First-principles data

[r²SCAN] MnIr3 (space group Cmmm): enthalpy of formation = -0.24 eV atom⁻¹
[HSE] ordered Sr0.5Ca0.5S (space group #166): enthalpy of formation = -2.32 eV atom⁻¹
[r2SCAN+rVV10] B2S2O9 (space group #5): enthalpy of formation = -1.78 eV atom⁻¹
[r²SCAN] Sc5Rh4In (space group P4/mmm): enthalpy of formation = -0.96 eV atom⁻¹
[r2SCAN+rVV10] Ra2HfS4 (space group I4/mmm): enthalpy of formation = -2.21 eV atom⁻¹
[HSE] Al5P2AsSb2 (space group #1): enthalpy of formation = -0.49 eV atom⁻¹
[RPBE] bixbyite Sc2O3: enthalpy of formation = -3.36 eV atom⁻¹; vs observed: formation enthalpy -1909 kJ/mol (cubic)
[r²SCAN] Fe2Ni3Pt2 (space group #12): enthalpy of formation = -0.18 eV atom⁻¹